Calculated properties

## ScGeSe3 (Cmc21)
r2SCAN+rVV10 results
cell volume V: 478.8 Å³
number of atoms in the cell: 20
volume per atom: 23.94 Å³

## NbVSnC (P-3m1)
r2SCAN meta-GGA results
cell volume V (8 atoms): 117.9 Å³

## ScAl3N4 (Pmn21, No. 31)
GGA-PBEsol results
cell volume V: 180.3 Å³
number of atoms in the cell: 16
volume per atom: 11.27 Å³

## Sn4S5Se3 (Cm, No. 8)
PBE+D3(BJ) results
cell volume V: 571.6 Å³
number of formula units Z: 2
volume per atom: 23.82 Å³

## PtNi4Al5 (P4/m)
r2SCAN meta-GGA results
cell volume V (Z = 1): 122.7 Å³

## Ga3Al2InN6 (P31m, No. 157)
PET-OMat-S (machine-learned potential) results
cell volume V (Z = 1): 143.6 Å³

## Cs2LiNpI6 (R-3m, No. 166)
r2SCAN+U results
cell volume V (hexagonal axes): 2721 Å³
number of atoms in the cell: 60
volume per atom: 45.35 Å³

## ScAl2Mo3O9 (P-3, No. 147)
r2SCAN+U results
cell volume V (30 atoms): 322.5 Å³

## VCo3Al2 (P4/mmm, No. 123)
r2SCAN meta-GGA results
cell volume V (Z = 1): 69.73 Å³

## PbMgSSe (R-3m, No. 166)
r2SCAN meta-GGA results
cell volume V (hexagonal axes, 24 atoms): 561.2 Å³

## Co16Si15P (Fm-3m, No. 225)
r2SCAN meta-GGA results
cell volume V (Z = 4): 1358 Å³
volume per atom: 10.61 Å³

## SeO2 (P42/mbc)
r2SCAN+rVV10 results
cell volume V: 347.5 Å³
number of formula units Z: 8
volume per atom: 14.48 Å³

## Y2Sc3Sn4 (P21/c)
r2SCAN meta-GGA results
cell volume V: 453.6 Å³
number of atoms in the cell: 18

## Ni2ZrTi (C2/m, No. 12)
GGA-PBEsol results
cell volume V: 236.3 Å³
number of atoms in the cell: 16

## Au3Ag2Cu7 (P-4m2, No. 115)
GGA-PBEsol results
cell volume V (12 atoms): 164.0 Å³
volume per atom: 13.67 Å³

## CmPS3 (I-42m, No. 121)
r2SCAN+rVV10 results
cell volume V (40 atoms): 922.8 Å³

## SnGe3 (I-42d, No. 122)
GGA-PBEsol results
cell volume V: 328.0 Å³
number of atoms in the cell: 16
volume per atom: 20.50 Å³

## In3B2AsSb4 (R3m, No. 160)
HISS results
cell volume V (hexagonal axes): 783.2 Å³
number of formula units Z: 3

## rocksalt YAs
SevenNet-l3i5 (machine-learned potential) results
cell volume V: 199.0 Å³
number of atoms in the cell: 8

## CuInS2 (P3m1, No. 156)
GGA-PBE results
cell volume V (Z = 1): 87.89 Å³
volume per atom: 21.97 Å³

## ScYAl2O6 (R32)
GGA-PBE results
cell volume V (hexagonal axes, 30 atoms): 301.4 Å³

## K4IBrCl2F4 (Amm2, No. 38)
r2SCAN meta-GGA results
cell volume V (24 atoms): 576.8 Å³

## ZnSiBi2 (I-42d)
r2SCAN meta-GGA results
cell volume V (16 atoms): 489.6 Å³

## Sc3TiC2 (R-3m, No. 166)
r2SCAN meta-GGA results
cell volume V (hexagonal axes): 2372 Å³
number of formula units Z: 24

## BeTe (P-3m1)
r2SCAN+D3(BJ) results
cell volume V (4 atoms): 93.75 Å³

## Au4Ag (Immm, No. 71)
PET-OMAD-S (machine-learned potential) results
cell volume V (Z = 2): 168.8 Å³
volume per atom: 16.88 Å³

## CuCd2GaTe4 (Pmn21)
r2SCAN meta-GGA results
cell volume V: 497.0 Å³
number of formula units Z: 2
volume per atom: 31.06 Å³

## K4Cu4SeS3 (Imm2, No. 44)
GGA-PBEsol results
cell volume V (24 atoms): 519.2 Å³

## Cs2NaAlCl6 (Fm-3m, No. 225)
r2SCAN meta-GGA results
cell volume V (Z = 4): 1083 Å³

## Mo2S3Se (P3m1, No. 156)
rev-vdW-DF2 results
cell volume V (6 atoms): 109.2 Å³

## ZrW2O7 (C2/c, No. 15)
r2SCAN+rVV10 results
cell volume V: 480.0 Å³
number of atoms in the cell: 40

## Ba2ScAlO5 (Imma, No. 74)
MACE-MPA-0 (machine-learned potential) results
cell volume V (36 atoms): 554.4 Å³
volume per atom: 15.40 Å³